Computed values

Task: estimate the r2SCAN result for M'-yttrium orthotantalate (P2/c, monoclinic).
Answer: density 7.53 g/cm^3, decomposition energy ΔE$_{d}$ (compound minus competing phases) -67 meV/atom and cohesive energy 7.47 eV/atom
When YTaO4 (M' monoclinic, P2/c) is measured, the density is 7.55 g/cm³ (lightly doped phosphor).

Q: What does r2SCAN give for Ca8Si17O36F12 (P2)?
A: The density is 2.83 g/cm^3 and the cohesive energy is 6.19 eV/atom.